[CHGNet 0.3.0 (machine-learned potential)] ZrO2 (P42/nmc): unit cell volume (6 atoms) = 70.34 Å³